Calculated properties

| crystal | space group | theory | result |
|---|---|---|---|
| Sc3Cu2Au | No. 164 | r²SCAN | Drude plasma frequency 4.28 eV; RMS Fermi velocity 4.56 ×10⁵ m/s; ρ·λ 12.8 ×10⁻¹⁶ Ω m²; lowest Drude plasma frequency 4.20 eV; largest intraband plasma frequency 4.32 eV; resistivity × MFP along the best axis 12.7 ×10⁻¹⁶ Ω m² |
| Fe2Ni5 | C2/c | r²SCAN | Drude plasma frequency 5.60 eV; RMS Fermi velocity 3.83 ×10⁵ m/s; ρ·λ 11.2 ×10⁻¹⁶ Ω m²; lowest Drude plasma frequency 5.25 eV; largest intraband plasma frequency 5.80 eV; resistivity × MFP along the best axis 10.4 ×10⁻¹⁶ Ω m² |
| Sc4MgCuGa2 | No. 166 | r²SCAN | Drude plasma frequency 2.76 eV; RMS Fermi velocity 2.74 ×10⁵ m/s; ρ·λ 19.4 ×10⁻¹⁶ Ω m²; lowest Drude plasma frequency 2.70 eV; largest intraband plasma frequency 2.89 eV; resistivity × MFP along the best axis 18.9 ×10⁻¹⁶ Ω m² |
| U3Sb4 | No. 220 | r2SCAN+rVV10 | Drude plasma frequency 1.21 eV; RMS Fermi velocity 1.54 ×10⁵ m/s; ρ·λ 55.7 ×10⁻¹⁶ Ω m²; spin polarization of the current 14 % |
| Ca2Pd5Au4 | No. 69 | r²SCAN | Drude plasma frequency 3.99 eV; RMS Fermi velocity 5.47 ×10⁵ m/s; ρ·λ 18.2 ×10⁻¹⁶ Ω m²; lowest Drude plasma frequency 3.13 eV; largest intraband plasma frequency 4.92 eV; resistivity × MFP along the best axis 13.2 ×10⁻¹⁶ Ω m² |
| Zr3TiPd2 | Cmmm | r²SCAN | Drude plasma frequency 3.01 eV; RMS Fermi velocity 2.96 ×10⁵ m/s; ρ·λ 17.4 ×10⁻¹⁶ Ω m²; lowest Drude plasma frequency 2.84 eV; largest intraband plasma frequency 3.19 eV; resistivity × MFP along the best axis 15.8 ×10⁻¹⁶ Ω m² |
| Y3Ni7B2 | P63/mmc | r²SCAN | Drude plasma frequency 2.52 eV; RMS Fermi velocity 2.50 ×10⁵ m/s; ρ·λ 21.1 ×10⁻¹⁶ Ω m²; lowest Drude plasma frequency 2.38 eV; largest intraband plasma frequency 2.77 eV; resistivity × MFP along the best axis 19.7 ×10⁻¹⁶ Ω m² |
| LaCo4Ga8 | No. 139 | r²SCAN | Drude plasma frequency 4.07 eV; RMS Fermi velocity 4.28 ×10⁵ m/s; ρ·λ 15.6 ×10⁻¹⁶ Ω m²; lowest Drude plasma frequency 3.87 eV; largest intraband plasma frequency 4.17 eV; resistivity × MFP along the best axis 15.6 ×10⁻¹⁶ Ω m² |
| Mg4NiCu3 | No. 123 | r²SCAN | Drude plasma frequency 7.00 eV; RMS Fermi velocity 9.10 ×10⁵ m/s; ρ·λ 9.45 ×10⁻¹⁶ Ω m²; lowest Drude plasma frequency 6.81 eV; largest intraband plasma frequency 7.09 eV; resistivity × MFP along the best axis 9.14 ×10⁻¹⁶ Ω m² |
| TmHg3 | No. 194 | r²SCAN | Drude plasma frequency 5.56 eV; RMS Fermi velocity 8.01 ×10⁵ m/s; ρ·λ 13.3 ×10⁻¹⁶ Ω m²; lowest Drude plasma frequency 5.29 eV; largest intraband plasma frequency 5.70 eV; resistivity × MFP along the best axis 12.8 ×10⁻¹⁶ Ω m² |
| LaRuPF | No. 129 | r²SCAN | Drude plasma frequency 2.54 eV; RMS Fermi velocity 2.83 ×10⁵ m/s; ρ·λ 24.3 ×10⁻¹⁶ Ω m²; lowest Drude plasma frequency 1.14 eV; largest intraband plasma frequency 3.00 eV; resistivity × MFP along the best axis 18.2 ×10⁻¹⁶ Ω m² |
| Hf2TiAl | P4/mmm | r²SCAN | Drude plasma frequency 2.92 eV; RMS Fermi velocity 2.77 ×10⁵ m/s; ρ·λ 17.3 ×10⁻¹⁶ Ω m²; lowest Drude plasma frequency 2.78 eV; largest intraband plasma frequency 2.99 eV; resistivity × MFP along the best axis 16.8 ×10⁻¹⁶ Ω m² |
| Sc2Mg | No. 139 | r²SCAN | Drude plasma frequency 3.35 eV; RMS Fermi velocity 4.41 ×10⁵ m/s; ρ·λ 20.2 ×10⁻¹⁶ Ω m²; lowest Drude plasma frequency 2.67 eV; largest intraband plasma frequency 3.65 eV; resistivity × MFP along the best axis 17.7 ×10⁻¹⁶ Ω m² |
| YNi5Al7 | No. 44 | r²SCAN | Drude plasma frequency 2.66 eV; RMS Fermi velocity 3.46 ×10⁵ m/s; ρ·λ 27.2 ×10⁻¹⁶ Ω m²; lowest Drude plasma frequency 2.09 eV; largest intraband plasma frequency 3.51 eV; resistivity × MFP along the best axis 17.6 ×10⁻¹⁶ Ω m² |
| LaVN2 | C2 | r²SCAN | Drude plasma frequency 1.67 eV; RMS Fermi velocity 2.59 ×10⁵ m/s; ρ·λ 50.1 ×10⁻¹⁶ Ω m²; lowest Drude plasma frequency 0.88 eV; largest intraband plasma frequency 2.22 eV; resistivity × MFP along the best axis 29.5 ×10⁻¹⁶ Ω m² |
| Y3IrPdAgIn3 | P-6 | r²SCAN | Drude plasma frequency 3.45 eV; RMS Fermi velocity 4.38 ×10⁵ m/s; ρ·λ 21.1 ×10⁻¹⁶ Ω m²; lowest Drude plasma frequency 2.67 eV; largest intraband plasma frequency 4.64 eV; resistivity × MFP along the best axis 12.4 ×10⁻¹⁶ Ω m² |